DFT results

At the r2SCAN meta-GGA level, Cu₃PdZr₄ (Cm, monoclinic) shows a zz component of the Pd electric-field-gradient tensor in its principal axis system of 10.5 ×10²¹ V/m², a Pd-site field-gradient asymmetry parameter of 0.10, a magnitude of the Pd quadrupole coupling constant of 167 MHz and a position of the highest-frequency peak in the palladium NQR spectrum of 50.0 MHz. According to r2SCAN meta-GGA, Al₆AuBa₂Pd (R3̄m, rhombohedral) has a zz component of the Al electric-field-gradient tensor in its principal axis system of -2.72 ×10²¹ V/m², an Al-site field-gradient asymmetry parameter of 0.60, a magnitude of the Al quadrupole coupling constant of 9.65 MHz and a position of the highest-frequency peak in the aluminum NQR spectrum of 2.72 MHz. At the r²SCAN+U level, β-Mn₂O₇V₂ (C2/m, monoclinic) shows a zz component of the Mn electric-field-gradient tensor in its principal axis system of 2.65 ×10²¹ V/m², a Mn-site field-gradient asymmetry parameter of 0.33, a magnitude of the Mn quadrupole coupling constant of 21.1 MHz, a position of the highest-frequency peak in the manganese NQR spectrum of 6.21 MHz, a zz component of the V electric-field-gradient tensor in its principal axis system of 6.77 ×10²¹ V/m² and a V-site field-gradient asymmetry parameter of 0.16. At the r²SCAN+rVV10 level, C₆H₅ClIN (P2₁2₁2₁, orthorhombic) shows a zz component of the N electric-field-gradient tensor in its principal axis system of -8.33 ×10²¹ V/m², a N-site field-gradient asymmetry parameter of 0.31, a magnitude of the N quadrupole coupling constant of 4.12 MHz, a position of the highest-frequency peak in the nitrogen NQR spectrum of 3.41 MHz, a zz component of the I electric-field-gradient tensor in its principal axis system of 108 ×10²¹ V/m² and an I-site field-gradient asymmetry parameter of 0.05. At the r²SCAN+U+rVV10 level, Ce₂NiF₁₀·8H₂O (P2₁/c, monoclinic) shows a zz component of the Ni electric-field-gradient tensor in its principal axis system of -0.42 ×10²¹ V/m², a Ni-site field-gradient asymmetry parameter of 0.86, a magnitude of the Ni quadrupole coupling constant of 1.65 MHz and a position of the highest-frequency peak in the nickel NQR spectrum of 0.919 MHz. According to r2SCAN meta-GGA, Ge₂PtRh (Pmc2₁, orthorhombic) has a zz component of the Rh electric-field-gradient tensor in its principal axis system of 4.48 ×10²¹ V/m². At the r2SCAN meta-GGA level, GeMgP₂ (P4̄m2, tetragonal) shows a zz component of the Mg electric-field-gradient tensor in its principal axis system of -1.31 ×10²¹ V/m², a Mg-site field-gradient asymmetry parameter of 0.00, a magnitude of the Mg quadrupole coupling constant of 6.31 MHz, a position of the highest-frequency peak in the magnesium NQR spectrum of 1.89 MHz, a zz component of the Ge electric-field-gradient tensor in its principal axis system of 0.75 ×10²¹ V/m² and a Ge-site field-gradient asymmetry parameter of 0.00. At the r²SCAN+rVV10 level, Ca₃I₈Tl (R3̄m, rhombohedral) shows a zz component of the Tl electric-field-gradient tensor in its principal axis system of 1.20 ×10²¹ V/m², a Tl-site field-gradient asymmetry parameter of 0.10, a zz component of the Ca electric-field-gradient tensor in its principal axis system of -0.20 ×10²¹ V/m², a Ca-site field-gradient asymmetry parameter of 0.44, a magnitude of the Ca quadrupole coupling constant of 0.196 MHz and a position of the highest-frequency peak in the calcium NQR spectrum of 0.041 MHz. According to r²SCAN+rVV10, Cu₂RbTaTe₄ (Ama2, orthorhombic) has a zz component of the Rb electric-field-gradient tensor in its principal axis system of -0.92 ×10²¹ V/m², a Rb-site field-gradient asymmetry parameter of 0.07, a magnitude of the Rb quadrupole coupling constant of 2.96 MHz, a position of the highest-frequency peak in the rubidium NQR spectrum of 1.48 MHz, a zz component of the Ta electric-field-gradient tensor in its principal axis system of -3.46 ×10²¹ V/m² and a Ta-site field-gradient asymmetry parameter of 0.24. According to r2SCAN meta-GGA, Ag₅AlCa₂Zn₂ (P4/mbm, tetragonal) has a zz component of the Ca electric-field-gradient tensor in its principal axis system of -1.59 ×10²¹ V/m², a Ca-site field-gradient asymmetry parameter of 0.17, a magnitude of the Ca quadrupole coupling constant of 1.57 MHz, a position of the highest-frequency peak in the calcium NQR spectrum of 0.336 MHz, a zz component of the Zn electric-field-gradient tensor in its principal axis system of -1.67 ×10²¹ V/m² and a Zn-site field-gradient asymmetry parameter of 0.80. At the r2SCAN meta-GGA level, TiCrB2 (Amm2) shows a zz component of the Ti electric-field-gradient tensor in its principal axis system of -0.48 ×10²¹ V/m², a Ti-site field-gradient asymmetry parameter of 0.35, a magnitude of the Ti quadrupole coupling constant of 2.88 MHz, a position of the highest-frequency peak in the titanium NQR spectrum of 0.609 MHz, a zz component of the Cr electric-field-gradient tensor in its principal axis system of 2.45 ×10²¹ V/m² and a Cr-site field-gradient asymmetry parameter of 0.77. According to r²SCAN+rVV10, GeRbS₃Tl (C2/m, monoclinic) has a zz component of the Rb electric-field-gradient tensor in its principal axis system of 3.08 ×10²¹ V/m², a Rb-site field-gradient asymmetry parameter of 0.19, a magnitude of the Rb quadrupole coupling constant of 9.96 MHz, a position of the highest-frequency peak in the rubidium NQR spectrum of 5.01 MHz, a zz component of the Tl electric-field-gradient tensor in its principal axis system of -11.7 ×10²¹ V/m² and a Tl-site field-gradient asymmetry parameter of 0.24. At the r2SCAN meta-GGA level, AsO₈Sc₂V (I4̄m2, tetragonal) shows a zz component of the V electric-field-gradient tensor in its principal axis system of -4.05 ×10²¹ V/m², a V-site field-gradient asymmetry parameter of 0.00, a magnitude of the V quadrupole coupling constant of 5.09 MHz, a position of the highest-frequency peak in the vanadium NQR spectrum of 1.09 MHz, a zz component of the As electric-field-gradient tensor in its principal axis system of -2.98 ×10²¹ V/m² and an As-site field-gradient asymmetry parameter of 0.00.